First-principles data

Calculations on fluorine substituting for sulfur (FS) in defect-spinel aluminium sulphide (16h site at (0, 0.01, 0.08)) with r2SCAN with HSE06 band edges yield a transition level above valence band (+1/0) of 2.54 eV and a transition level below conduction band (+1/0) of 0.05 eV.
Calculations on lithium superoxide (P21/c) with r²SCAN yield an elastic constant (C11) of 93.1 GPa, an elastic constant (C12) of 32.9 GPa, an elastic constant (C13) of 31.6 GPa, an elastic constant (C22) of 117 GPa, an elastic constant (C23) of 13.7 GPa and an elastic constant (C33) of 30.9 GPa.
Calculations on Pt2Ge (I4/mmm) with PET-MAD-S 1.6 (machine-learned potential) yield a lowest optical phonon at the zone centre (negative if imaginary) of 105.5 cm⁻¹.
Calculations on V12CuGe3 (Pmmm) with r²SCAN yield a shear modulus of 79.6 GPa, a Young's modulus of 206 GPa, a Poisson ratio of 0.29, a density of 6.96 g/cm³, a hydrostatic bulk modulus of 164 GPa and a universal anisotropy index of 0.17.
Calculations on BaCa3Pd6Cu2 (R3m) with HSE06 yield a volume of 19.4 Å³ per atom.
With r2SCAN+U, we obtain for the Cs2V5O13 (101) surface (I4mm) (half a layer of O termination above O, from the bulk band edges) a surface ionization energy of 5.62 eV.
With r2SCAN shifted to the HSE06 gap, we obtain for CsVO2(SO4) (Pbcm) an onset of direct absorption at 1 per μm of 3.57 eV, a calculated onset above band gap of 0.22 eV, an onset of direct absorption at 10 per μm of 3.97 eV, a direct absorption at 589 nm of 0.00 per μm and an efficiency of an ideal solar cell 0.5 μm thick by direct absorption of 0.9 %.
With r2SCAN+U, we obtain for BaSr7Mo8O24 (P2) a mean Bader basin volume (Ba) of 20.7 Å³, a mean Bader basin volume (Sr) of 16.0 Å³, a mean Bader basin volume (Mo) of 10.2 Å³ and a mean Bader basin volume (O) of 12.7 Å³.
With r2SCAN+SOC, we obtain for Sr2PdO3 (Immm) (remark: The undoped crystal's own electrons and holes change the coefficient by 10 μV/K or more up to 10¹⁹ per cm³ at 600 K and up to 10²⁰ at 900 K, and the second set's often at heavier doping and lower temperature too. Those values, of which some even have their sign reversed, hang on the gap, and on giving electrons and holes the same relaxation time. r2SCAN usually makes a gap too narrow. HSE06 gives these bands a gap of 2.03 eV) a undoped Seebeck coefficient (a, 300 K) of -175 μV/K, a undoped Seebeck coefficient (a, 600 K) of -214 μV/K, a undoped Seebeck coefficient (a, 900 K) of -175 μV/K, a undoped Seebeck coefficient (b, 300 K) of -598 μV/K, a undoped Seebeck coefficient (b, 600 K) of -323 μV/K and a undoped Seebeck coefficient (b, 900 K) of -232 μV/K.
Calculations on Ta13Nb2 (P42/mnm) with PBEsol yield a net moment of 0.00 μB per atom.
Calculations on KCoO2 (P4/nmm) with r2SCAN+U yield a bulk modulus of 76 GPa.
Calculations on Rb2BaPu3O12 (P-1) with r2SCAN+U yield a volume of 17.8 Å³ per atom.